r2SCAN gives ScPt₄Al (P4/mmm) a bulk modulus of 213 GPa.
r2SCAN gives WCo₂Ir₄Ga (P4/mmm) a bulk modulus of 271 GPa.
PBEsol gives AgCuAl (F4̄3m) a bulk modulus of 100 GPa.
PBEsol predicts that GaBPSb (P3m1) has a bulk modulus of 92 GPa.